DFT results

Q: What does DFT-r2SCAN give for TiV₂Mn₃ (P4/mmm, no. 123) (in the unit cell of TiNb₂Mn₃) (remark: doubtful)?
A: The lowest optical phonon frequency at Γ (imaginary shown as negative) is 124.5 cm^-1.

Q: What does SevenNet-l3i5 (machine-learned potential) give for Ba2PtGa (R3m)?
A: The lowest optical phonon frequency at Γ (imaginary shown as negative) is 42.47 cm^-1.

Task: estimate the DFT-r2SCAN result for ZrCoNi₄ (F4̄3m, no. 216) (under an applied pressure of 2.5 GPa).
Answer: lowest optical phonon frequency at Γ (imaginary shown as negative) 119.7 cm^-1

Q: What does PET-MAD-S 1.6+D3(BJ) (machine-learned potential) give for SbSe₂S₃F (P1, no. 1) (in the unit cell of AsSe₂S₃F)?
A: The lowest optical phonon frequency at Γ (imaginary shown as negative) is 30.72 cm^-1.

Task: estimate the DFT-PBEsol result for Sc₆InGa₂S₃ (C2/m, no. 12).
Answer: lowest optical phonon frequency at Γ (imaginary shown as negative) 57.26 cm^-1

Task: estimate the DFT-PBEsol result for Zr₅Ni₃ (P4/mmm, no. 123) (in the unit cell of Ti₅Ni₃).
Answer: lowest optical phonon frequency at Γ (imaginary shown as negative) 67.46 cm^-1

Measurements on Hf (P63/mmc) find a resistivity of 32 μΩ cm (hexagonal, single crystal, in the basal plane, 273 K), a resistivity of 32.7 μΩ cm (hexagonal, single crystal, along c, 273 K) and an electron–phonon coupling constant of 0.34 (by McMillan's formula).
Task: estimate the DFT-r2SCAN result for α-Hf.
Answer: lowest optical phonon frequency at Γ (imaginary shown as negative) 87.72 cm^-1, phonon resistivity ρph perpendicular to c at T = 300 K 27.74 μΩ cm, phonon-limited electrical resistivity ρc at 300 K 26.08 μΩ cm, electron-phonon coupling constant λ 0.382 and electronic mean free path at T = 300 K 5.534 nm

Q: What does rigid-ion Morse (force field) give for MgSc₂GeO₆ (P3̄m1, no. 164) ((0001) in-plane biaxial strain of +0.8%)?
A: The lowest optical phonon frequency at Γ (imaginary shown as negative) is -79.99 cm^-1.

Q: What does DFT-HSE06 give for Mg₂TiO₄ (P3̄m1, no. 164)?
A: The lowest optical phonon frequency at Γ (imaginary shown as negative) is 91.18 cm^-1.

Task: estimate the DFT-r2SCAN result for Zn₂Ga₂O₅ (R3m, no. 160) (+3% (101̄0) biaxial strain, out-of-plane dimension fixed).
Answer: lowest optical phonon frequency at Γ (imaginary shown as negative) 61.72 cm^-1

Q: What does DFT-r2SCAN give for MgGa₂Se₂Te₂ (C2, no. 5) ((100) in-plane biaxial strain of +1%)?
A: The lowest optical phonon frequency at Γ (imaginary shown as negative) is 62.60 cm^-1, the average high-frequency dielectric constant is 6.723 and the long-wavelength refractive index n∞ averaged over polarisation directions is 2.593.

Q: What does DFT-HSE06 give for AuSnSb (P3m1, no. 156)?
A: The lowest optical phonon frequency at Γ (imaginary shown as negative) is 84.42 cm^-1.

Q: What does DFT-r2SCAN give for MgCd3S2Se2 (R3m)?
A: The lowest optical phonon frequency at Γ (imaginary shown as negative) is 51.51 cm^-1.

Q: What does Stillinger-Weber (force field) give for Zn₂Hg₄Se₅Te (P3m1, no. 156) ((101̄0) in-plane biaxial strain of +3%)?
A: The lowest optical phonon frequency at Γ (imaginary shown as negative) is 22.72 cm^-1.

Task: estimate the DFT-PBEsol result for MnSnAl (P4₂/mmc, no. 131).
Answer: lowest optical phonon frequency at Γ (imaginary shown as negative) 66.89 cm^-1

Q: What does rVV10 give for P₄SO₆ (P2₁/c, no. 14) (under an applied pressure of 3 GPa)?
A: The lowest optical phonon frequency at Γ (imaginary shown as negative) is 58.15 cm^-1.